Computed values

* delafossite CuInO2 in R-3m, No. 166, shear strain of +2.4% between the [11-20] and [1-100] directions: r²SCAN energy relative to the unstrained structure 1.340 meV per atom, shearing stress (τ) 1.308 GPa
* orthorhombic In2Ga3As3S3 in Pmm2, No. 25: r2SCAN+rVV10 average Bader volume of In 20.1 Å3, average Bader volume of Ga 15.8 Å3, average Bader volume of As 28.9 Å3, average Bader volume of S 31.6 Å3
* tetragonal Pd4S in P-421c, No. 114: r²SCAN temperature derivative of thermal pressure in the a direction at 300 K 7.0 MPa/K, b-axis thermal pressure coefficient at 300 K 7.0 MPa/K, ∂Pc/∂T at constant strain at 300 K 7.4 MPa/K
* six-layer hexagonal BaRuO3: r²SCAN (remark: metallic, and in good metals electrons carry most of the heat) ratio of bulk modulus to shear modulus 2.38, longitudinal sound velocity vL 5.69 km s⁻¹, transverse sound velocity 2.95 km s⁻¹, mean sound speed 3.30 km s⁻¹, characteristic Debye temperature Θ 413 K, theoretical minimum κL 1.1 W/(m·K)